compound & symmetry & system & theory & remark & result \\
\hline
tetragonal WPdPt2 & P4/mmm & - & DFT-r2SCAN & - & plasma frequency ω_p 6.91 eV; r.m.s. Fermi speed 5.88 ×10⁵ m/s; ρλ 6.54 ×10⁻¹⁶ Ω m²; minimum plasma frequency 5.25 eV; plasma frequency along the direction where it is highest 7.60 eV; ρλ product along the best axis 5.48 ×10⁻¹⁶ Ω m² \\
monoclinic Mo2WRu4Co & C2/m & - & DFT-PBEsol & - & near-Fermi-level density of states (DOS, window half-width ≈ 0.2 eV) 0.871 states/eV per atom \\
TiP2O6F2 & P-3 & sheet, 2 layers & LDA+U & - & CBM depth below vacuum 4.9 eV \\
orthorhombic BeSnAsP & I212121 & - & DFT-r2SCAN & - & rms vibrational amplitude of beryllium along a single axis at T = 298 K 0.095 Å; rms vibrational amplitude of tin along a single axis at T = 298 K 0.084 Å; rms vibrational amplitude of arsenic along a single axis at T = 298 K 0.082 Å; rms vibrational amplitude of phosphorus along a single axis at T = 298 K 0.083 Å \\
triclinic C16H10Br12 & P-1 & - & r2SCAN+rVV10 & - & bulk modulus B 12 GPa \\
tetragonal Cs4SSe & P4/mmm & - & DFT-PBEsol & - & formation energy -1.1 eV/atom \\
trigonal Ba3ZnNb2O9 & P-3m1 & substitutional W on the Nb site (W_{Nb}) & r2SCAN with HSE06 band edges & further charges may be stable & no. of unpaired e⁻ (charge +1) 0.00; no. of unpaired e⁻ (charge 0) 1 \\
orthorhombic K2CaCdBi2 & Ibam & - & r2SCAN+rVV10 & - & ΔE_hull 2 meV atom⁻¹; cohesion energy 2.40 eV/atom; crystal density 4.95 g/cm^3; formation enthalpy with spin-orbit coupling -0.636 eV/atom \\